DFT results

lambda-LaBO3 by r²SCAN+rVV10 => orientationally averaged coefficient of linear thermal expansion αL at 300 K from fully quasiharmonic r²SCAN calculations 11.8 10⁻⁶/K, proportion of the positive part of the thermal expansion coefficient α at 300 K cancelled by phonons with Grüneisen parameter γ < 0, from the r2SCAN functional 0.00 %, min. directional CLTE (r2SCAN, 300 K) 5.7 10⁻⁶/K, r2SCAN linear thermal expansion coefficient (LTEC) along the direction of maximum expansion at 300 K 20.3 10⁻⁶/K